Calculated properties

- MgZr(BO3)2 (R-3, rhombohedral): HSE06 hybrid DFT cell volume V (hexagonal axes, Z = 3) 296.7 Å³, volume per atom 9.890 Å³
- Li2AlGaSe4 (P-42m): HSE06 hybrid DFT cell volume V 183.9 Å³, number of formula units Z 1, volume per atom 22.99 Å³
- Ba2MgO3 (Immm, orthorhombic): PBEsol+D3(BJ) cell volume V 198.2 Å³, number of atoms in the cell 12, volume per atom 16.51 Å³
- Y2PdZnO6 (R-3, rhombohedral): DFT (PBEsol) cell volume V (hexagonal axes) 346.8 Å³, number of formula units Z 3
- cubic cesium strontium chloride: r2SCAN meta-GGA cell volume V 182.1 Å³, number of atoms in the cell 5
- Cs5As3O10 (C2/c, monoclinic): r2SCAN+rVV10 cell volume V (72 atoms) 1491 Å³
- Cr12IrRh3 (Fm-3, cubic): r2SCAN meta-GGA cell volume V 774.1 Å³, number of formula units Z 4
- C4H6N6S3 (C2/c, monoclinic): SevenNet-0+D3(BJ) (machine-learned potential) cell volume V 833.2 Å³, number of formula units Z 4